Simulation summary

crystal; symmetry; method; result
Sn3Ag3Ge2P6; I-43m; r2SCAN+rVV10; incompressibility 66 GPa
trigonal Mg4Nb2O9(0001) on a hexagonal molybdenum diselenide (0001) substrate; -; r2SCAN+rVV10; "work of interfacial separation 0.43 J/m²; shortest nearest-neighbor distance across the interface 2.82 angstrom; interfacial dipole -0.04 eV"
SbP2O6F; C2/c; r2SCAN+rVV10; "energy above hull (E_hull) 48 meV atom⁻¹; atomization energy per atom 4.95 eV/atom; ρ_calc 3.38 g/cm^3; E_form (SOC) -2.155 eV/atom"
MoCrNi2O8; Amm2; r2SCAN; heat of formation -1.73 eV/atom
Er2NdNa3S6; C2/m; r2SCAN; "nearest-neighbour Er–S distance 2.73 angstrom; nearest-neighbour Nd–S distance 2.83 angstrom; nearest-neighbour Na–S distance 2.86 angstrom"
ordered BaTe0.8Se0.2; Immm; r2SCAN+rVV10; "shear modulus G 19.4 GPa; Young modulus 48.9 GPa; Poisson ratio (ν) 0.26; ρ_calc 5.08 g/cm^3; bulk modulus −V(∂P/∂V) 33.6 GPa; universal anisotropy index (5G_V/GR + KV/KR − 6) 1.5"
PaKAs2; R-3m; r2SCAN+rVV10 shifted to the HSE06 gap; "calculated optical absorption onset relative to Eg 0.09 eV; threshold energy for direct absorption of 10 per micrometer 2.15 eV; α_dir(589 nm) 3.8 per μm; ideal solar cell efficiency for a 0.5 μm thick absorber with direct absorption only 21.1 %"
GaAuCuSc; F-43m; r2SCAN; "unscreened Drude plasma energy 5.12 eV; lowest plasmon energy 13.52 eV; plasmonic figure of merit −ε′/ε″ at 633 nm 0.56; solar-weighted absorptance of an optically thick sample 41 %; fraction of daylight transmitted by a 10-nm-thick film 27 %; mean imaginary part of the interband dielectric function from 800 to 2500 nm 23"